QSGW gives CuAu-I-type Ga₂SbAs a minimum vertical gap Eg,dir in qsGW of 0.95 eV. In experiments on GaAs0.5Sb0.5 (alloy, F-43m), the band gap is 0.81 eV.